First-principles data

We ran DFT (r2SCAN) on Ti3Sb in I4/mcm and found that its cell volume V (32 atoms) is 581.9 Å³. When LaNiSi in I41md, tetragonal is calculated with DFT (r2SCAN), the cell volume V (Z = 4) is 245.2 Å³.